| crystal | space group | system | theory | remark | result |
|---|---|---|---|---|---|
| monoclinic HfO2 | P21/c | F on O's site next to S on O's site | HSE06 hybrid DFT | F_O–S_O(+7) is lower with its parts further apart; F_O–S_O(+7) may not be converged; a level of F_O–S_O may be missing | metastable (+7/+6) thermodynamic transition level above the valence band edge 1.31 eV; metastable (+7/+6) thermodynamic transition level below the conduction band edge 4.38 eV |
| c-boron nitride | - | C_B–S_N center | HSE06 hybrid DFT | C_B–S_N(-2) can rearrange into a lower defect; C_B–S_N(-2) has rearranged away from the named sites; C_B–S_N can rearrange into a lower defect | metastable (-1/-2) thermodynamic transition level above the valence band edge 5.36 eV; metastable (-1/-2) thermodynamic transition level below the conduction band edge 0.43 eV |
| 4H-SiC | P63mc | interstitial O next to interstitial O | HSE06 hybrid DFT | O_i–O_i(+2) can rearrange into a lower defect | metastable (+2/+1) thermodynamic transition level above the valence band edge 0.73 eV; metastable (+2/+1) thermodynamic transition level below the conduction band edge 2.41 eV |
| bromellite (beryllium monoxide) | - | B_Be–Li_Be center | HSE06 hybrid DFT | - | metastable (0/-1) thermodynamic transition level above the valence band edge 8.59 eV; metastable (0/-1) thermodynamic transition level below the conduction band edge 0.99 eV; metastable (-1/-2) thermodynamic transition level above the valence band edge 7.28 eV; metastable (-1/-2) thermodynamic transition level below the conduction band edge 2.29 eV; metastable (-2/-3) thermodynamic transition level above the valence band edge 9.40 eV; metastable (-2/-3) thermodynamic transition level below the conduction band edge 0.17 eV |